Computed values

compound & space group & theory & centre wavenumber of the strongest Raman band [cm-1] & % of total integrated Raman intensity in the dominant peak & Raman efficiency of the strongest peak [×10⁻⁹ per cm per sr] & total Raman scattering efficiency S [×10⁻⁹ per cm per sr] & average high-frequency dielectric constant ε$_{∞}$ \\
\hline
NiO2 & P63mc & r²SCAN+U+rVV10 and r²SCAN+U and r²SCAN & 604 & 54 & 3700 & 6800 & 9.70 \\
orthorhombic CuBSeS & I2$_{1}$2$_{1}$2$_{1}$ & r2SCAN & 597 & 23 & 830 & 3600 & 8.35 \\